{"compound": "Y3RuZn8", "space_group": "R3m", "method": "DFT-r2SCAN", "imaginary part of the interband dielectric function at 0.5 eV": 61, "imaginary part of the interband dielectric function at 0.75 eV": 52, "imaginary part of the interband dielectric function at 1 eV": 40, "imaginary part of the interband dielectric function at 1.25 eV": 39, "imaginary part of the interband dielectric function at 1.5 eV": 26, "imaginary part of the interband dielectric function at 2 eV": 19}
{"compound": "AuPt₂Mo", "space_group": "#123", "method": "DFT-r2SCAN", "C11 [GPa]": 368, "C12 [GPa]": 136, "C13 [GPa]": 186, "C33 [GPa]": 291, "C44 [GPa]": 62.3, "C66 [GPa]": 69.6}
{"compound": "Ga₃CoTi₄", "space_group": "#123", "method": "DFT-r2SCAN", "product of resistivity and electron mean free path along the least favourable axis [×10⁻¹⁶ Ω m²]": 58.1}
{"compound": "CoTa2O6", "space_group": "P42/mnm", "method": "r2SCAN+U", "√⟨u²⟩ per Cartesian component for Co at 298 K [angstrom]": 0.071, "√⟨u²⟩ per Cartesian component for Ta at 298 K [angstrom]": 0.075, "√⟨u²⟩ per Cartesian component for O at 298 K [angstrom]": 0.076}
{"compound": "silver plumbite (Ag₂PbO₂)", "space_group": "#15", "system": "(2 0 1̄) surface, terminated by half a plane of PbO₂ over 2 Ag", "method": "DFT-r2SCAN", "outward displacement of the outermost Pb atoms relative to the slab centre [angstrom]": -0.26}
{"compound": "AgHg3Cl8", "space_group": "P-1", "method": "r2SCAN+rVV10", "per-atom electron population of the occupied Ag(4d) states": 9.5, "normalized first moment of the occupied Ag 4d projected density of states about the VBM [eV]": -3.16, "per-atom electron population of the occupied Hg(5d) states": 9.9, "normalized first moment of the occupied Hg 5d projected density of states about the VBM [eV]": -5.63, "per-atom electron population of the occupied Cl(3p) states": 5.5, "normalized first moment of the occupied Cl 3p projected density of states about the VBM [eV]": -2.18}
{"compound": "AlScSr₂Se₅", "space_group": "#36", "method": "r2SCAN+rVV10 and r2SCAN", "C44 [GPa]": 22.7, "C55 [GPa]": 38.7, "C66 [GPa]": 30.8}
{"compound": "cryolite-type trisodium hexafluorochromate", "method": "r2SCAN+U", "magnetic moment at the Cr site [Bohr magnetons]": 2.41}
{"compound": "AlAuS₂", "space_group": "#9", "method": "r2SCAN shifted to the HSE06 gap", "theoretical E_onset − Eg [eV]": 0.90, "direct absorption onset at α = 10 μm⁻¹ [eV]": 3.46, "direct-transition absorption coefficient α(589 nm) [per μm]": 0.00, "ideal solar cell efficiency for a 0.5 μm thick absorber with direct absorption only [%]": 2.9}
{"compound": "AlInCu₂Te₄", "space_group": "#121", "method": "r2SCAN+rVV10 and r2SCAN", "remark": "signs depend on the cell's orientation", "e14 coefficient [C/m2]": -0.04, "e36 coefficient [C/m2]": 0.01}
{"compound": "scandium monocarbide (ScC)", "space_group": "#62", "system": "(0 0 1) surface, terminated by Sc over 2 C, Sc and Sc", "method": "DFT-r2SCAN", "outward displacement of the outermost Sc atoms relative to the slab centre [angstrom]": -0.09}
{"compound": "TiNi6Ge", "space_group": "P4/mmm", "method": "DFT-r2SCAN", "ε′(633 nm)": -12, "Im(ε) at 633 nm": 37}